Simulation summary

With r2SCAN meta-GGA, we obtain for a defect pair of a C-for-O substitution and a C-for-O substitution in α-quartz silicon(IV) oxide (P3$_{2}$21, no. 154) (remark: C_O–C_O(-2) has rearranged away from the named sites) a pairing energy (positive = bound) for C$_{\mathrm{O}}^{-}$ + C$_{\mathrm{O}}^{-}$ → (C$_{\mathrm{O}}$–C$_{\mathrm{O}}$)$^{2-}$ of 1.43 eV.

With r2SCAN meta-GGA, we obtain for HfNiBe$_{4}$ (P$\bar{6}$m2, no. 187) a total magnetic moment per atom of 0.00 Bohr magnetons per atom.

Calculations on ordered BaMg$_{2}$Zn$_{0.5}$Cd$_{0.5}$Au (P4mm, no. 99) with GGA-PBEsol yield a formation energy of -0.39 eV/atom.

Calculations on BaCa2F6 (C2/m) with r2SCAN meta-GGA yield an rms vibrational amplitude of barium along a single axis at T = 298 K of 0.123 Å, an rms vibrational amplitude of calcium along a single axis at T = 298 K of 0.106 Å and an rms vibrational amplitude of fluorine along a single axis at T = 298 K of 0.153 Å.

With r2SCAN meta-GGA, we obtain for Sr$_{2}$Cu$_{6}$ZnAl (C2/m, no. 12) a spectral reflectance R(λ) at 450 nm of 58 %, a spectral reflectance R(λ) at 550 nm of 64 %, a spectral reflectance R(λ) at 633 nm of 69 % and a spectral reflectance R(λ) at 650 nm of 71 %.

Calculations on NbPt$_{2}$Cu (I4/mmm, no. 139) with r2SCAN meta-GGA yield a mean imaginary dielectric constant ε₂ due to interband transitions at wavelengths of 800 to 2500 nm of 34.

With HSE06 hybrid DFT, we obtain for I-42d ZnGeAs2(110) on I-42d CuAlSe2(110) (remark: not checked against measurements) a band offset VBM(film) − VBM(substrate) of 0.71 eV and a band offset CBM(film) − CBM(substrate) of -0.55 eV.

Calculations on TiNbAlC (P6$_{3}$mc, no. 186) with r2SCAN meta-GGA yield a size of the Nb NMR quadrupolar coupling C$_{Q}$ of 28.5 MHz, a highest pure quadrupole resonance frequency of niobium of 4.75 MHz, a V$_{zz}$(Al) of -4.27 ×10²¹ V/m², an asymmetry parameter η of the Al EFG tensor of 0.00, a size of the Al NMR quadrupolar coupling C$_{Q}$ of 15.1 MHz and a highest pure quadrupole resonance frequency of aluminum of 4.54 MHz.

Calculations on a Sc-for-Zr substitution in amorphous O$_{66.67}$Zr$_{33.33}$ with HSE06 hybrid DFT (remark: this method missed its lab check; a learned potential made the glass) yield a standard deviation over sites of the vertical charge transition level above the VBM, charge 0 to -1 of 0.27 eV.

Calculations on p-type carriers in Na$_{2}$PdSe$_{2}$ (Cmc2$_{1}$, no. 36) with HSE06 + SOC yield a Seebeck coefficient at 900 K and a carrier concentration of 1e+18 cm⁻³ of 726 μV K⁻¹, a Seebeck coefficient at 900 K and a carrier concentration of 1e+19 cm⁻³ of 529 μV K⁻¹, a Seebeck coefficient at 900 K and a carrier concentration of 1e+20 cm⁻³ of 333 μV K⁻¹ and a Seebeck coefficient at 900 K and a carrier concentration of 1e+21 cm⁻³ of 156 μV K⁻¹.

Calculations on Mg2CdZn2S5 (I-4m2) (at 300 K) with r2SCAN meta-GGA yield a cubic anharmonic force as a percentage of the harmonic force at classical thermal displacements of 21, a percent of heat-carrying phonon scattering due to four-phonon processes of 12 and a tunnelling contribution as a percentage of thermal conductivity of 2.

With SCAN+rVV10, we obtain for HfNb3C4 (Pm-3m) a near-Fermi-level density of states (DOS, window half-width ≈ 0.2 eV) of 0.300 states/eV per atom.

Calculations on amorphous Ge20Se48Te32 with r²SCAN+rVV10 (remark: a learned potential made the glass; its conductivities tend to be high) yield a k$_{min}$(300 K) in the Cahill-Pohl model of 0.23 W/(m K), a κ$_{min}$ (Cahill-Pohl, high-T limit) of 0.24 W/(m K), a longitudinal sound velocity v$_{l}$ of 2.09 km s⁻¹ and a transverse sound speed c$_{T}$ of 1.14 km s⁻¹.

With r2SCAN meta-GGA, we obtain for TlV$_{2}$O$_{6}$ (C2/m, no. 12) an interband ε$_{2}$ at 3 eV of 2.4 and an interband ε$_{2}$ at 5 eV of 4.3.

With r²SCAN + SOC, we obtain for CeSiO4 (I41/amd) a thermopower S (undoped, T = 900 K) of 1006 μV K⁻¹.

Calculations on MgTi$_{2}$Ni$_{2}$ (P4/mbm, no. 127) with r2SCAN meta-GGA yield an interband ε$_{2}$ at 3 eV of 14 and an interband ε$_{2}$ at 5 eV of 6.1.